Ca₃AlN₃ (P2₁/c) by r2SCAN meta-GGA → gap slope with pressure 67.1 meV/GPa, calculated gap slope with log volume -6.87 eV, hydrostatic bulk modulus 102 GPa
K2MnVF6 (Fm-3m) by r2SCAN+U → gap slope with pressure 15.0 meV/GPa, calculated gap slope with log volume -1.11 eV, calculated least direct gap slope with log volume -1.37 eV, log moment slope with log volume 0.08, hydrostatic bulk modulus 73.9 GPa
SrCaMgSbP (Cmc2₁) by r2SCAN+rVV10 → gap slope with pressure -27.0 meV/GPa, calculated gap slope with log volume 1.19 eV, calculated least direct gap slope with log volume 1.04 eV, hydrostatic bulk modulus 44.2 GPa
Rb2Se5 (P212121) by r2SCAN+rVV10 → gap slope with pressure -61.4 meV/GPa, calculated gap slope with log volume 0.98 eV, calculated least direct gap slope with log volume 0.41 eV, hydrostatic bulk modulus 15.9 GPa
NiNbO₄ (I4₁md) by r2SCAN+U → gap slope with pressure 16.2 meV/GPa, calculated gap slope with log volume -2.89 eV, log moment slope with log volume 1.47, hydrostatic bulk modulus 179 GPa
Rb₂YbCdAs₂ (P4̄m2) by r2SCAN+rVV10 → gap slope with pressure 30.3 meV/GPa, calculated gap slope with log volume -0.84 eV, calculated least direct gap slope with log volume -0.96 eV, hydrostatic bulk modulus 27.8 GPa
CoMn₅O₁₂ (C2/m) by r2SCAN+U+rVV10 → gap slope with pressure -39.3 meV/GPa, calculated gap slope with log volume 1.73 eV, log moment slope with log volume 0.12, hydrostatic bulk modulus 44.1 GPa
YBi₂O₄Cl (P4/mmm) by r2SCAN meta-GGA → gap slope with pressure -19.4 meV/GPa, calculated gap slope with log volume 1.35 eV, calculated least direct gap slope with log volume 2.19 eV, hydrostatic bulk modulus 69.7 GPa
CuCo(PO₄)₂ (P2₁/m) by r2SCAN+U → gap slope with pressure -15.8 meV/GPa, calculated gap slope with log volume 0.69 eV, calculated least direct gap slope with log volume 0.89 eV, log moment slope with log volume -0.05, hydrostatic bulk modulus 43.9 GPa
PbTe₂ (Pnnm) by r2SCAN+rVV10 → gap slope with pressure -228 meV/GPa, calculated gap slope with log volume 6.57 eV, calculated least direct gap slope with log volume 1.37 eV, hydrostatic bulk modulus 28.7 GPa
Bi₂OSe₂ (P4/nmm) by r2SCAN+rVV10 → gap slope with pressure -26.5 meV/GPa, calculated gap slope with log volume 1.61 eV, calculated least direct gap slope with log volume 1.70 eV, hydrostatic bulk modulus 60.8 GPa
AlTiO₃ (P1) by r2SCAN+U → gap slope with pressure -10.8 meV/GPa, calculated gap slope with log volume 2.45 eV, calculated least direct gap slope with log volume 2.29 eV, log moment slope with log volume 0.15, hydrostatic bulk modulus 226 GPa